First-principles data

Formula, Space group, Method, Result
K4NiBi2, C2221, PBE, unit-cell volume 1109 Å³; number of formula units Z 4; volume per atom 39.61 Å³
HfZrAg, Immm, PBEsol, unit-cell volume (24 atoms) 485.0 Å³; volume per atom 20.21 Å³
CuTeF₆, P1̄, r2SCAN, unit-cell volume (8 atoms) 115.4 Å³
orthorhombic SnS, Pnma, r2SCAN, unit-cell volume (8 atoms) 204.2 Å³